compound & space group & theory & electron effective mass along [100] [m0] & electron effective mass along [010] [m0] & effective electron mass in the c direction [m0] \\
\hline
Au2SiS3 & Cmc21, no. 36 & r²SCAN+rVV10 & 0.30 & 0.44 & 1.4 \\